NbAl₂O₅ in P2; DFT-r2SCAN; cell volume 693.1 Å³; number of formula units Z 8
HfS₂ in R3̄m; HSE06+D3; cell volume (hexagonal axes) 208.7 Å³; number of atoms in the cell 9
Pb₂GeTeSe₂ in P3m1; r2SCAN+rVV10; cell volume 170.4 Å³; number of formula units Z 1; volume per atom 28.40 Å³
PbSe in P6₃/mmc; DFT-r2SCAN; cell volume 144.1 Å³; number of formula units Z 2
K₃HCl₂ in P3̄m1; PET-MAD-S 1.6+D3(BJ) (machine-learned potential); cell volume (6 atoms) 166.5 Å³
ScRb₂CsP₂O₈ in P3̄m1; SevenNet-l3i5 (machine-learned potential); cell volume (Z = 1) 225.6 Å³
Zn₅Se₄S in I4̄; DFT-HSE06; cell volume 449.6 Å³; number of formula units Z 2
SrAl₂SiSn in P3m1; DFT-HSE06; cell volume 126.2 Å³; number of atoms in the cell 5
VZnAgSO₃ in P1; DFT-PBEsol; cell volume (Z = 1) 115.0 Å³
YSr₅O₆ in C2/m; DFT-r2SCAN; cell volume (24 atoms) 394.1 Å³
GaCoF₅ in C2/c; r2SCAN+U; cell volume (28 atoms) 338.0 Å³; volume per atom 12.07 Å³
C16H16N2Te4 in P-1; r2SCAN+D3(BJ); cell volume 469.0 Å³; number of atoms in the cell 38
InCdAlO₄ in R3m; DFT-r2SCAN; cell volume (hexagonal axes, 21 atoms) 256.6 Å³
Bi₂TeSe in P3m1; PBE+D3(BJ); cell volume (12 atoms) 374.5 Å³
InBN₂ in P3m1; DFT-PBEsol; cell volume 41.54 Å³; number of atoms in the cell 4; volume per atom 10.38 Å³
ZrSc₂O₅ in Cmc2₁; DFT-r2SCAN; cell volume 432.0 Å³; number of atoms in the cell 32; volume per atom 13.50 Å³